1. Cs2O6TeTi (space group Fm-3m, No. 225): PBEsol volume of the conventional unit cell (40 atoms) 536.6 Å³, volume per atom 13.42 Å³
2. Al2Cu2S2SeTe (space group Cm, No. 8): r2SCAN unit-cell volume 313.5 Å³, number of atoms in the cell 16
3. AsNO (space group Cc): r2SCAN cell volume (Z = 4) 179.6 Å³
4. Ca4CrNi4O28P7 (space group P1, No. 1): r²SCAN+U unit cell volume 506.9 Å³, number of formula units Z 1
5. CoTe2Ti (space group Cmce, No. 64): r²SCAN+rVV10 unit-cell volume 723.2 Å³, number of atoms in the cell 32, volume per atom 22.60 Å³
6. OTi6 (space group P-31m, No. 162): r²SCAN+rVV10 volume of the conventional unit cell 105.8 Å³, number of formula units Z 1
7. KS2Y (space group P-3m1, No. 164): rMS-RPBEl conventional cell volume (4 atoms) 109.7 Å³
8. Hg3MgTe4 (space group I-42m, No. 121): r²SCAN+rVV10 volume of the unit cell 550.1 Å³, number of atoms in the cell 16
9. TiO2-II (space group Pbcn): r2SCAN volume of the conventional unit cell 122.6 Å³, number of atoms in the cell 12
10. Ag3O4PdY (space group P-1, No. 2): r2SCAN unit cell volume 269.5 Å³, number of formula units Z 2, volume per atom 14.97 Å³
11. zinc sulfide (space group P63mc, No. 186): SevenNet-0 (machine-learned potential) unit cell volume 648.0 Å³, number of atoms in the cell 32
12. BaO6PbRuSr (space group F-43m, No. 216): OFR2 (remark: not the ground state) unit-cell volume (40 atoms) 580.4 Å³
13. sodium orthovanadate (space group I-42m, No. 121): PBE unit cell volume (16 atoms) 245.3 Å³
14. Ba4O12TiZr3 (space group P4/mmm, No. 123): r2SCAN volume of the conventional unit cell (20 atoms) 287.4 Å³, volume per atom 14.37 Å³
15. NiAs-type ZrTe (space group P63/mmc): r²SCAN+rVV10 unit cell volume 95.32 Å³, number of formula units Z 2
16. Al3Cu4W (space group P4/mmm, No. 123): optB88-vdW unit-cell volume (8 atoms) 107.2 Å³
17. TiSn2O6 (space group P-31m): PBEsol unit cell volume (Z = 1) 101.5 Å³
18. Nb2Ni3B2 (space group Cmmm): r2SCAN cell volume V 155.0 Å³, number of atoms in the cell 14, volume per atom 11.07 Å³
19. Be17Nb2 (space group P63/mmc, No. 194): r2SCAN unit cell volume (Z = 2) 336.7 Å³, volume per atom 8.860 Å³
20. AgCuSnTe3 (space group P21/m, No. 11): SevenNet-l3i5 (machine-learned potential) volume of the unit cell (Z = 2) 325.4 Å³
21. GePb2Te3 (space group P3m1, No. 156): SevenNet-0 (machine-learned potential) (remark: doubtful) unit cell volume (Z = 2) 389.7 Å³
22. AlGa2P3 (space group Imm2, No. 44): PBEsol volume of the unit cell 242.6 Å³, number of formula units Z 2, volume per atom 20.22 Å³
23. Zr6CN2 (space group C2/m): r2SCAN unit cell volume 301.5 Å³, number of atoms in the cell 18
24. GeS2SiY4 (space group I-4m2, No. 119): SCAN+rVV10 unit cell volume 368.8 Å³, number of formula units Z 2
25. C10H6Tl2F4N4 (space group C2/m, No. 12): r²SCAN+D3(BJ) conventional cell volume 636.0 Å³, number of formula units Z 2
26. Zn2Hg2SeTe3 (space group Cm): r2SCAN conventional cell volume 487.2 Å³, number of formula units Z 2
27. InKS (space group Cmcm, No. 63): r2SCAN cell volume (Z = 4) 345.4 Å³
28. NO2SrTa (space group Ama2, No. 40): PET-MAD-S 1.6 (machine-learned potential) cell volume 522.7 Å³, number of atoms in the cell 40
29. Cr2SiOSe4 (space group P-1): r²SCAN+rVV10 cell volume V 1317 Å³, number of formula units Z 8, volume per atom 20.58 Å³
30. tin disulfide (space group I-42d, No. 122): LDA unit-cell volume (Z = 4) 300.4 Å³, volume per atom 25.03 Å³
31. Al3CuRh2Zr3 (space group P-62m, No. 189): r2SCAN unit cell volume 152.6 Å³, number of formula units Z 1
32. F6IrMg (space group R-3, No. 148): PBEsol unit-cell volume (hexagonal axes, 24 atoms) 309.2 Å³